Al<sub>5</sub>GaN<sub>5</sub>P (P3m1) was studied in r2SCAN, where its formation enthalpy equals -1.22 eV per atom.